Calculated properties

With DFT-r2SCAN, we obtain for Ni8ScLa3 (R3m) a volume of 15.6 Å3/atom.